Computed values

Formula & Space group & Method & Remark & Result \\
\hline
NiWP$_2$ & P6$_3$/mmc, no. 194 & r2SCAN with spin–orbit coupling & The undoped crystal's own electrons and holes change the coefficient by 10 μV/K or more up to 10²¹ per cm³ at 300 K, up to 10²¹ at 600 K and up to 10²¹ at 900 K, and the second set's often at heavier doping and lower temperature too. Those values, of which some even have their sign reversed, hang on the overlap, and on giving electrons and holes the same relaxation time. r2SCAN can close a real gap. HSE06 gives these bands no gap & Seebeck coefficient S (undoped, DOS scattering, 900 K) 10 μV/K \\
Bi$_4$PbTe$_7$ & P$\bar{3}$m1, no. 164 & HSE06 with spin–orbit coupling & - & Seebeck coefficient S (undoped, DOS scattering, 300 K) -90 μV/K; Seebeck coefficient S (undoped, DOS scattering, 600 K) -106 μV/K; Seebeck coefficient S (undoped, DOS scattering, 900 K) -97 μV/K \\
ZnInGaTeSe3 & P1 & r2SCAN with spin–orbit coupling & - & Seebeck coefficient S (undoped, DOS scattering, 900 K) -812 μV/K \\
ZrTe$_5$ & Cm, no. 8 & r2SCAN with spin–orbit coupling & The undoped crystal's own electrons and holes change the coefficient by 10 μV/K or more up to 10¹⁸ per cm³ at 300 K, up to 10¹⁹ at 600 K and up to 10²⁰ at 900 K, and the second set's often at heavier doping and lower temperature too. Those values hang on the gap, and on giving electrons and holes the same relaxation time. r2SCAN usually makes a gap too narrow. HSE06 gives these bands a gap of 0.29 eV & Seebeck coefficient S (undoped, DOS scattering, 900 K) 51 μV/K \\